Computed values

When tetragonal CuMg2GaS4 [I-42m] is calculated with DFT-r2SCAN, the electron density-of-states effective mass is 0.25 m₀, the hole density-of-states effective mass is 4.40 m₀, the minimum energy separation to the next conduction band for states near the CBM is 0.66 eV, the lightest principal electron mass is 0.25 m₀, the largest principal value of the conduction-band effective mass tensor is 0.28 m₀ and the energy of the lowest opposite-spin conduction state above the conduction band minimum is 0.00 eV.
We ran r2SCAN+rVV10 on α-Ge3N4 and found that its electron density-of-states effective mass is 0.26 m₀, its hole density-of-states effective mass is 5.97 m₀, its minimum energy separation to the next conduction band for states near the CBM is 1.54 eV, its lightest principal electron mass is 0.26 m₀, its largest principal value of the conduction-band effective mass tensor is 0.27 m₀ and its energy of the lowest opposite-spin conduction state above the conduction band minimum is 0.00 eV.